{"compound": "crednerite CuMnO2", "method": "DFT (r2SCAN)", "shear modulus [GPa]": 45, "tensile modulus [GPa]": 121}
{"compound": "MgBe2Te3", "space_group": "Cc", "system": "native beryllium interstitial", "method": "r2SCAN+rVV10 with HSE06 band edges", "remark": "further charges may be stable", "ZPL energy for hole capture by the 0 charge state [eV]": 1.71, "dFC (hole capture, initial charge state 0) [eV]": 0.74, "mean phonon energy ħω for hole capture at q = 0 [meV]": 33, "classical barrier for nonradiative hole capture in charge state 0 [eV]": 0.32, "Eem (radiative h⁺ capture, initial charge 0) [eV]": 0.97, "emission linewidth at 300 K for hole capture by the 0 charge state [eV]": 0.49}